Calculated properties

orthorhombic Sb2S3(100)/c-BN(110) junction
functional: r²SCAN+rVV10 with HSE06 band edges
valence band offset Ev(Sb2S3) − Ev(BN): 1.48 eV
conduction band offset Ec(Sb2S3) − Ec(BN): -2.53 eV

VInO4-V(010), terminated by 2 O over V, from the bulk band edges
functional: r²SCAN
surface IP: 7.5 eV

P2TeO7 in P-1
functional: r²SCAN
theoretical Eg^dir (with SOC): 4.59 eV

Ir2ZnBa4O10 in Cmc21
functional: r²SCAN
mean atomic volume: 15 Å^3/atom

C6H15ClN2O in P21
functional: r²SCAN+rVV10
second-order elastic constant C11: 36.0 GPa
second-order elastic constant C12: 18.2 GPa
second-order elastic constant C13: 5.3 GPa
second-order elastic constant C22: 23.3 GPa
second-order elastic constant C23: 5.2 GPa
second-order elastic constant C33: 18.5 GPa

Zr2Mg in R-3m
functional: r²SCAN
mean atomic volume: 24 Å^3/atom

SrTlPS4 in Pnma
functional: r²SCAN+rVV10
average electron effective mass: 0.42 m_e

C18H10Cl2CuN4 in P-1
functional: r²SCAN+rVV10
Cu 3d electron count per atom (filled states): 9.3
band center ε_3d − E_VBM of occupied Cu states: -2.17 eV
C 2p electron count per atom (filled states): 2.6
band center ε_2p − E_VBM of occupied C states: -5.30 eV
N 2p electron count per atom (filled states): 3.4
band center ε_2p − E_VBM of occupied N states: -4.44 eV

Mo3V2Ta in P4/mmm
functional: r²SCAN
Ta 5d electron count per atom (filled states): 3.9
Ta 5d-band center vs. EF (occupied states): -2.23 eV
V 3d electron count per atom (filled states): 3.8
V 3d-band center vs. EF (occupied states): -1.52 eV
Mo 4d electron count per atom (filled states): 5.4
Mo 4d-band center vs. EF (occupied states): -2.07 eV

TiMnRuSb in F-43m
functional: r²SCAN
hull distance: 204 meV atom⁻¹
atomisation energy per atom: 4.52 eV per atom
density ρ: 9.33 g/cm3
energy of formation including the spin-orbit interaction: -0.328 eV per atom

Li6FeBr8 in I4/mmm
functional: r²SCAN+U shifted to the HSE06 gap
absorption threshold for vertical transitions at α = 10 μm⁻¹: 6.24 eV
linear absorption coefficient (direct transitions, 589 nm): 0.00 per μm
ideal solar cell efficiency for a 0.5 μm thick absorber with direct absorption only: 0.0 %

SiNH glass (atomic ratio Si:N:H = 32:38:30, mass density 2.261 g cm⁻³)
functional: r²SCAN+rVV10
remark: a learned potential made the glass
pressure P: -0.2 GPa